Calculated properties

Formula & Space group & Theory & Vibrational frequency with the highest IR intensity [1/cm] & Infrared intensity IIR of the strongest IR-active phonon [km/mol] & Total infrared intensity [km/mol] & Highest polar longitudinal optical phonon frequency [1/cm] \\
\hline
Ba1 O5 V2 & Pmmn & r²SCAN+U and HSE06 & 556 & 2043 & 6483 & 1006 \\
LaI3 & Cmcm & r²SCAN+rVV10 and r²SCAN & 110 & 214 & 442 & 160 \\
O4 Sc2 Sr1 & Fd3̄m & r²SCAN & 240 & 4805 & 6515 & 646 \\
Lu2 O7 Sn2 & Fd3̄m & r²SCAN & 340 & 3762 & 8025 & 708 \\
Ca1 O6 Sc2 Zr1 & R3 & r²SCAN & 307 & 2191 & 10946 & 711 \\
Al1 In1 S5 Sr2 & Cmc2₁ & r²SCAN & 381 & 469 & 3692 & 512 \\
stannite Cu2ZnSiS4 & I-42m & r²SCAN & 476 & 1078 & 2255 & 528 \\
F5 N2 Nb1 & Imm2 & r²SCAN+rVV10 and r²SCAN & 669 & 568 & 1942 & 2416 \\
Sn2(PO4)Cl & Ama2 & r²SCAN & 921 & 1211 & 7175 & 1117 \\
Ga1 O6 Sb1 Zn2 & R3 & r²SCAN & 420 & 2451 & 6901 & 725 \\
B1 O3 Sb1 & Cc & r²SCAN+rVV10 and r²SCAN & 1250 & 2062 & 5501 & 1414 \\
Cl3 Cs1 Mn1 & R3̄m & r²SCAN+U+rVV10 and HSE06 & 233 & 265 & 744 & 300 \\